Calculated properties

Compound & Symmetry & Theory & Result \\
\hline
AgSnBi2Te4 & P2/m & PET-MAD-S 1.6 (machine-learned potential) & unit cell volume (Z = 1) 252.4 Å³ \\
LuV$_{18}$Te$_{23}$Se$_{10}$S$_3$ & Pm, no. 6 & DFT-r2SCAN & unit cell volume (55 atoms) 1364 Å³; volume per atom 24.80 Å³ \\